{"formula": "Y4C3", "sg": "I-43d", "xc": "r²SCAN + SOC", "remark": "The undoped crystal's own electrons and holes change the coefficient by 10 μV/K or more up to 10¹⁸ per cm³ at 900 K, and the second set's often at heavier doping and lower temperature too. Those values hang on the gap, and on giving electrons and holes the same relaxation time. r2SCAN usually makes a gap too narrow. HSE06 gives these bands a gap of 1.13 eV", "intrinsic carrier concentration at 600 K [per cm³]": 2.2e+16, "intrinsic carrier concentration at 900 K [per cm³]": 6.5e+17}
{"formula": "platinum disulfide", "sg": "R-3m", "xc": "r²SCAN + SOC", "remark": "The undoped crystal's own electrons and holes change the coefficient by 10 μV/K or more up to 10¹⁹ per cm³ at 900 K, and the second set's often at heavier doping and lower temperature too. Those values, of which some even have their sign reversed, hang on the gap, and on giving electrons and holes the same relaxation time. r2SCAN usually makes a gap too narrow. HSE06 gives these bands a gap of 1.55 eV", "intrinsic carrier concentration at 600 K [per cm³]": 2.6e+16, "intrinsic carrier concentration at 900 K [per cm³]": 1.2e+18}
{"formula": "Ir2ZnB2", "sg": "I4/mmm", "xc": "r²SCAN + SOC", "remark": "The undoped crystal's own electrons and holes change the coefficient by 10 μV/K or more up to 10²¹ per cm³ at 300 K, up to 10²¹ at 600 K and up to 10²¹ at 900 K, and the second set's often at heavier doping and lower temperature too. Those values hang on the overlap, and on giving electrons and holes the same relaxation time. r2SCAN can close a real gap. HSE06 gives these bands no gap", "intrinsic carrier concentration at room temperature [per cm³]": 4.5e+20, "intrinsic carrier concentration at 600 K [per cm³]": 5.9e+20, "intrinsic carrier concentration at 900 K [per cm³]": 7.9e+20}
{"formula": "ordered Ge0.1875Si0.8125", "sg": "P1", "xc": "r²SCAN + SOC", "remark": "The undoped crystal's own electrons and holes change the coefficient by 10 μV/K or more up to 10¹⁹ per cm³ at 900 K, and the second set's often at heavier doping and lower temperature too. Those values hang on the gap, and on giving electrons and holes the same relaxation time. r2SCAN usually makes a gap too narrow. HSE06 gives these bands a gap of 1.06 eV", "intrinsic carrier concentration at 600 K [per cm³]": 6.4e+16, "intrinsic carrier concentration at 900 K [per cm³]": 1.3e+18}
{"formula": "Ta4Ir5Sb5", "sg": "I-4", "xc": "HSE06 + SOC", "intrinsic carrier concentration at 900 K [per cm³]": 2.1e+16}
{"formula": "ZnInGaTe2Se2", "sg": "P1", "xc": "r²SCAN + SOC", "intrinsic carrier concentration at 900 K [per cm³]": 6e+15}
{"formula": "CuInTeS", "sg": "I212121", "xc": "HSE06 + SOC", "intrinsic carrier concentration at 600 K [per cm³]": 9.5e+15, "intrinsic carrier concentration at 900 K [per cm³]": 2.3e+17}
{"formula": "orthorhombic ZnSb", "sg": "Pbca", "xc": "HSE06 + SOC", "intrinsic carrier concentration at room temperature [per cm³]": 1.6e+14, "intrinsic carrier concentration at 600 K [per cm³]": 1.2e+17, "intrinsic carrier concentration at 900 K [per cm³]": 1.6e+18}
{"formula": "Hg2P3Cl", "sg": "C2/c", "xc": "HSE06 + SOC", "intrinsic carrier concentration at 900 K [per cm³]": 1.5e+15}
{"formula": "Zr2TiNi2Pd2As4", "sg": "Pm", "xc": "r²SCAN + SOC", "remark": "The undoped crystal's own electrons and holes change the coefficient by 10 μV/K or more up to 10²⁰ per cm³ at 300 K, up to 10²¹ at 600 K and up to 10²¹ at 900 K, and the second set's often at heavier doping and lower temperature too. Those values, of which some even have their sign reversed, hang on the overlap, and on giving electrons and holes the same relaxation time. r2SCAN can close a real gap. HSE06 gives these bands no gap", "intrinsic carrier concentration at room temperature [per cm³]": 2.1e+20, "intrinsic carrier concentration at 600 K [per cm³]": 3.8e+20, "intrinsic carrier concentration at 900 K [per cm³]": 6.6e+20}
{"formula": "Hf2TiNi4Sb4", "sg": "I-42m", "xc": "HSE06 + SOC", "intrinsic carrier concentration at 600 K [per cm³]": 1.1e+17, "intrinsic carrier concentration at 900 K [per cm³]": 2.4e+18}
{"formula": "LiBa4CuO4(CO3)2", "sg": "I-42m", "xc": "r²SCAN + SOC", "remark": "The undoped crystal's own electrons and holes change the coefficient by 10 μV/K or more up to 10¹⁸ per cm³ at 900 K, and the second set's often at heavier doping and lower temperature too. Those values hang on the gap, and on giving electrons and holes the same relaxation time. r2SCAN usually makes a gap too narrow. HSE06 gives these bands a gap of 2.69 eV", "intrinsic carrier concentration at 900 K [per cm³]": 6.8e+16}